Zr$_3$Co$_2$Rh intermetallic (space group P4/mmm, tetragonal); r2SCAN; wavelength of the dip in reflectivity 490 nm; reflectivity at the dip 44 %
sodium strontium neptunium sulfide Na$_3$Sr$_2$NpS$_6$ (space group C2/m, monoclinic); r²SCAN+rVV10; maximum sphere-projected spin moment 2.37 μB
calcium hafnium oxide CaHf$_8$O$_{17}$ (space group R3, rhombohedral); HSE06; calculated band gap 6.15 eV
VFe$_2$Ni$_5$ intermetallic (space group I4/mmm, tetragonal); PBEsol (remark: doubtful); cell volume per atom 10.8 Å^3/atom
a-O$_{60}$Al$_{40}$, interstitial Ag atom (Ag$_\text{i}$); HSE06 (remark: this method failed its lab check; a learned potential made the glass); std. dev. of the +2/+1 charge transition level (above VBM, over sites) 0.12 eV; std. dev. of the +1/0 charge transition level (above VBM, over sites) 0.43 eV; std. dev. of the 0/-1 charge transition level (above VBM, over sites) 0.22 eV; std. dev. of the +1/-1 charge transition level (above VBM, over sites) 0.28 eV
BaSrYNbO$_6$ (space group F$\bar{4}$3m, cubic); r2SCAN; cell volume per atom 14.8 Å^3/atom
Ti$_3$Mo$_3$Ge$_2$Si (space group P$\bar{6}$2m, hexagonal); r2SCAN; superconducting Tc (mu* = 0.10) 18 K; superconducting Tc (mu* = 0.16) 13 K
Mg$_4$Bi$_2$AsPO$_{12}$ (space group Amm2, orthorhombic), at 3 GPa; HSE06; calculated lowest direct band-gap energy E$_{dir}$ 5.003 eV
ReTc2Se4 (space group P1); r2SCAN; Re 5d partial density of states at the Fermi level per eV per Re atom 0.24; Tc 4d partial density of states at the Fermi level per eV per Tc atom 0.41; Se 4p partial density of states at the Fermi level per eV per Se atom 0.063
BiGe5Te4 (space group I4/mmm); r²SCAN+rVV10; maximum ρλ over the transport axes 32.6 ×10⁻¹⁶ Ω m²
yttrium tin arsenide Y$_2$SnAs (space group R$\bar{3}$m, rhombohedral); r²SCAN+rVV10; absorptive part of the interband relative permittivity at 3 eV 9.1; absorptive part of the interband relative permittivity at 5 eV 8.6
Pt2Mo-type MoNi$_2$; r2SCAN; unscreened free-carrier plasma energy ħω_p 5.43 eV; minimum unscreened plasma energy over polarizations 4.08 eV; energy of the lowest plasmon mode 13.80 eV; absorptance averaged over the solar spectrum in the opaque limit 35 %; visible light transmission (VLT) through a 10 nm film 10 %; width of the hyperbolic region 0.00 eV